Computed values

When NaLiTiN<sub>2</sub> (space group #12) is calculated with r2SCAN meta-GGA, the absolute value of eQV_zz/h at the lithium nucleus is 0.067 MHz, the highest NQR transition frequency for Li is 0.034 MHz, the zz component of the Ti electric-field-gradient tensor in its principal axis system is 6.93 ×10²¹ V/m², the electric field gradient asymmetry η at the titanium nucleus is 0.18, the absolute value of eQV_zz/h at the titanium nucleus is 41.4 MHz and the highest NQR transition frequency for Ti is 8.84 MHz. When zirconium substituting for titanium (Zr<sub>Ti</sub>) in tetragonal barium titanate (defect formation energy minimized over growth conditions) is calculated with r²SCAN with HSE06 band edges (remark: By its imaginary polar vibration the perfect crystal would distort at 0 K, and these numbers are for the undistorted form), the defect formation energy at mid-gap is 0.07 eV. When famatinite-type Cu<sub>3</sub>SbSe<sub>4</sub> (under uniaxial strain of -1% in the [001] direction) is calculated with AM05, the density of states within about 0.2 eV of the Fermi energy is 0.389 states/eV per atom, the ΔE vs. the undeformed cell is 0.233 meV/atom and the σ (uniaxial, tension positive) is -0.316 GPa. When Sr<sub>2</sub>MgCu<sub>3</sub>Sn<sub>4</sub> (space group #115) is calculated with r2SCAN meta-GGA, the enthalpy of formation is -0.38 eV/atom. When Nb<sub>5</sub>Mo<sub>4</sub>Fe (space group #123) is calculated with r2SCAN meta-GGA (remark: metallic, and in good metals electrons carry most of the heat), the B/G ratio is 2.92, the longitudinal elastic wave velocity (v<sub>l</sub>) is 5.77 km/s, the sound velocity v<sub>T</sub> (shear mode) is 2.80 km/s, the mean sound speed is 3.14 km/s, the Debye temperature T<sub>D</sub> is 369 K and the minimum lattice thermal conductivity κ<sub>min</sub> is 0.98 W/(m K). We ran r²SCAN+rVV10 shifted to the HSE06 gap on K<sub>2</sub>Sb<sub>2</sub>TeS<sub>3</sub> (space group #1) and found that its calculated absorption onset relative to the band gap is 0.16 eV and its direct absorption onset at α = 10 μm⁻¹ is 1.96 eV. We ran r2SCAN meta-GGA on BaSrMg<sub>2</sub>Si<sub>2</sub> (space group #99) and found that its mean phonon frequency is 173 cm⁻¹, its equivalent Debye temperature for the first phonon frequency moment is 332 K, its largest frequency gap in the phonon band structure is 18 cm⁻¹, its zero-point energy correction is 32.2 meV/atom and its gravimetric heat capacity at constant volume (298 K) is 0.424 J g⁻¹ K⁻¹. We ran r²SCAN+rVV10 on NaTl2PSe4 (space group I-42m) and found that its zz component of the Na electric-field-gradient tensor in its principal axis system is -1.00 ×10²¹ V/m², its electric field gradient asymmetry η at the sodium nucleus is 0.00, its absolute value of eQV_zz/h at the sodium nucleus is 2.52 MHz, its highest NQR transition frequency for Na is 1.26 MHz, its zz component of the Tl electric-field-gradient tensor in its principal axis system is -13.7 ×10²¹ V/m² and its electric field gradient asymmetry η at the thallium nucleus is 0.05.